Li5GaO4 in Pbca
functional: r2SCAN shifted to the HSE06 gap
real part of the refractive index for E ∥ a at 589 nm: 1.69
n (E ∥ b, λ = 589 nm): 1.67
index of refraction along c at a wavelength of 589 nm: 1.68

Pd15PtIn4 in P4/mmm, #123
functional: DFT (r2SCAN)
plasma frequency ω_p: 3.72 eV
RMS Fermi velocity: 3.13 ×10⁵ m/s
resistivity–mean free path product (ρλ): 13.7 ×10⁻¹⁶ Ω m²
ω_p,min: 3.01 eV
maximum Drude plasma frequency: 4.02 eV
resistivity scaling figure of merit ρλ for the best axis: 11.7 ×10⁻¹⁶ Ω m²

HfTaB4 in P6/mmm, #191, (11-20)-oriented surface, 9.3 Å slab
functional: SevenNet-l3i5 (machine-learned potential)
γ_surf: 2.14 J m-2

cubic perovskite PbTiO3
functional: hybrid DFT (HSE06)
high-frequency dielectric constant: 6.83
refractive index n: 2.61
birefringence δ: 0.000
reflectance R (hν < E_g): 0.199
electronic polarizability: 9.61 Å³ per formula unit
lab value: PbTiO3 (P4mm): electronic permittivity 7 (300 K), refractive index 2.668 (ceramic, at 633 nm)

MoFe2B in Cmcm, #63
functional: DFT (r2SCAN)
shortest Fe–B distance: 2.13 Å
shortest Mo–B distance: 2.35 Å

HgBeS2 in Pna2_1, #33
functional: DFT (r2SCAN)
C44: 30.5 GPa
C55: 28.0 GPa
C66: 34.3 GPa

TaMn2 Laves phase
functional: rev-vdW-DF2
remark: in its own antiferromagnetic order
magnetic moment: 0.00 μB per atom

Ba2AuCuAs2 in P-6m2, #187, at 8 GPa
functional: DFT-PBEsol
DOS near E_F (about ±0.2 eV): 0.116 states/eV per atom

La6GeP2Te3 in P-1, #2, neutral Te vacancy (site 1 of 2), supercell size: 36 atoms
functional: DFT (LDA)
DOS near E_F (about ±0.4 eV): 0.424 states/eV per atom

AgBiCr2O8 in I-4, #82, Cr vacancy, Wyckoff position 2d (0, 0.5, 0.75)
functional: r2SCAN with HSE06 band edges
remark: By its imaginary polar vibration the perfect crystal would distort at 0 K, and these numbers are for the undistorted form
unpaired-spin count for q = +1: 1
unpaired-spin count for q = 0: 0.00
unpaired-spin count for q = -6: 0.00

cubic inverse perovskite Sr3SiO
functional: DFT (r2SCAN)
E_f: -1.48 eV atom⁻¹

Hg3Cu7 in C2/m, +1.5% uniaxial strain along [001]
functional: DFT-PBEsol
average volume per atom: 14.1 Å³ per atom